Simulation summary

tetragonal ruthenium hafnium silicide Ru2HfSi in P4/mmm was studied in PBEsol+DMFT, where its calculated energy gap equals 0.00 eV.

Within r2SCAN+rVV10, amorphous SiMgON (33.6 at.% Si, 1.8 at.% Mg, 56.3 at.% O and 8.4 at.% N) (remark: a learned potential made the glass; the cells have voids; this method failed its lab check; its conductivities tend to be low) is found to have a thermal conductivity at 100 K from Allen-Feldman theory of 0.453 W/m-K, a thermal conductivity at 150 K from Allen-Feldman theory of 0.652 W/m-K, a thermal conductivity at 200 K from Allen-Feldman theory of 0.793 W/m-K, a thermal conductivity at 250 K from Allen-Feldman theory of 0.896 W/m-K, a thermal conductivity at 400 K from Allen-Feldman theory of 1.08 W/m-K and a thermal conductivity at 500 K from Allen-Feldman theory of 1.15 W/m-K.

amorphous Te-Sb (12 at.% Sb, balance Te) was studied in r2SCAN+rVV10 (remark: a learned potential made the glass; this method failed its lab check; its conductivities tend to be low), where its thermal conductivity (Allen-Feldman, 300 K) equals 0.158 W/m-K and its thermal diffusivity coefficient at 300 K equals 0.139 mm²/s.

orthorhombic In2SiS5 in Cmc21 was studied in r2SCAN+rVV10, where its atomic volume equals 24.2 Å^3/atom.

Within mBEEF, orthorhombic Mg3ZnO2S2 in Pmm2 is found to have a conduction-band effective mass of 0.32 m_e.

Within r2SCAN+rVV10, TlInP2Se6 in P-1 is found to have a me* at 15° from the ab-plane normal of 0.52 m_e, an electron effective mass along a direction 15° from [1−10] of 0.66 m_e and an electron effective mass along a direction 8° from [110] of 0.95 m_e.

Within DFT (r2SCAN), tetragonal tantalum tungsten nitride TaWN in P4/nmm is found to have a shortest W–N distance of 2.19 Å and a shortest Ta–N distance of 2.21 Å.

Within DFT (r2SCAN), tetragonal ytterbium nickel indium germanide Yb7Ni4InGe12 in P4/m is found to have an ε″(633 nm) of 22.

tetragonal PdPt2Al3 intermetallic in P4/mmm was studied in rev-vdW-DF2, where its near-Fermi-level density of states (DOS, window half-width ≈ 0.2 eV) equals 0.315 states/eV per atom.

Within r2SCAN+rVV10, cadmium tin diphosphide chalcopyrite is found to have an average linear coefficient of thermal expansion (CTE) at 1000 K of 5.5 ppm/°C and an average linear coefficient of thermal expansion (CTE) at 1300 K of 5.6 ppm/°C.

Within G0W0 with the Bethe-Salpeter equation (from r2SCAN), Cd12Zn3SnS16 in I-43m is found to have a calculated optical energy gap from BSE on top of G0W0 of 1.53 eV and a calculated Eb of the optical-gap exciton of 0.21 eV.

Holes in the valence band of trigonal BaSr2Bi2 intermetallic in P-3m1 was studied in HSE06 + spin-orbit coupling, where its (PF/τ)_max (600 K) equals 12 ×10¹⁰ W/(m K² s) and its (PF/τ)_max (900 K) equals 19 ×10¹⁰ W/(m K² s).

Within r2SCAN+U, monoclinic Ag2VO(P2O7) in P21/c is found to have a bulk modulus of 73 GPa.

TiCoRhSi in Cmmm was studied in DFT (PBEsol), where its atomic volume equals 12.5 Å^3/atom.

Within DFT (r2SCAN), monoclinic magnesium manganese sulfide Mg3MnS4 in P2/c is found to have a TN of 24 K, a mean-field ordering temperature of 35 K, a θCW of -55 K, a bandwidth of spin-wave excitations of 4.3 meV, a maximum magnon velocity of 2.3 km s⁻¹ and a velocity of the slowest spin waves of 1.4 km s⁻¹.

Within DFT (r2SCAN), orthorhombic samarium cobalt carbide SmCoC2 in Amm2 is found to have a reflectance at 450 nm of 40 %, a reflectance at 550 nm of 35 %, a reflectance at 633 nm of 33 % and a reflectance at 650 nm of 34 %.

Within DFT (r2SCAN), a (1 1 1) slab of cubic UAl3 (uranium trialuminide) in Pm-3m (film thickness 12.2 Å) (remark: not the ground state; doubtful) is found to have a near-Fermi-level density of states (DOS, window half-width ≈ 0.2 eV) of 0.839 states/eV per atom and a spin polarization P close to the Fermi level of 41.50 %.

Within DFT (r2SCAN), orthorhombic CoNi2Zn3 intermetallic in Cmmm is found to have a formation enthalpy of -0.15 eV atom⁻¹.

Within PBEsol+DMFT, orthorhombic Nb3Co3Pt2 intermetallic in Pmm2 is found to have a largest lasting magnetic moment of any d shell in the paramagnetic regime of 0.916 μB, a maximum instantaneous local moment of a d shell of 1.733 μB and a quasiparticle mass enhancement factor m*/mb of 2.195.

Within rVV10, monoclinic Bi3SbS4Te2 in Cm is found to have a conduction-band effective mass of 0.31 m_e.

Holes in Na2B2O4(OH)4·6H2O in P-1 was studied in HSE06 + spin-orbit coupling (remark: The holes are so heavy that they may hop rather than move in bands, which the calculation assumes), where its Seebeck coefficient α for a doping density of 1e+18/cm³ at 300 K equals 758 uV/K, its Seebeck coefficient α for a doping density of 1e+19/cm³ at 300 K equals 559 uV/K, its Seebeck coefficient α for a doping density of 1e+20/cm³ at 300 K equals 360 uV/K and its Seebeck coefficient α for a doping density of 1e+21/cm³ at 300 K equals 156 uV/K.

Nb on Al's site in BaAlNbO5 in C2/c was studied in hybrid DFT (HSE06) (remark: further charges may be stable), where its (+2/+1) defect level above the top of the valence band equals 3.84 eV and its (+2/+1) defect level below the bottom of the conduction band equals 0.64 eV.

tetragonal barium manganese antimonide Ba4MnSb4 in P42/nmc was studied in r2SCAN+rVV10, where its barium electric field gradient (Vzz) equals 3.68 ×10²¹ V/m², its Ba quadrupolar asymmetry parameter ηQ equals 0.07, its Ba NQCC (absolute value) equals 21.0 MHz, its highest ν_NQR(Ba) equals 10.5 MHz, its manganese electric field gradient (Vzz) equals 1.56 ×10²¹ V/m² and its Mn quadrupolar asymmetry parameter ηQ equals 0.00.

rhombohedral lanthanum magnesium manganese oxide La2MgMnO6 in R-3 was studied in r2SCAN+U, where its La-projected ⟨ωph⟩ equals 128 cm-1, its Mg-projected ⟨ωph⟩ equals 367 cm-1, its Mn-projected ⟨ωph⟩ equals 357 cm-1 and its O-projected ⟨ωph⟩ equals 408 cm-1.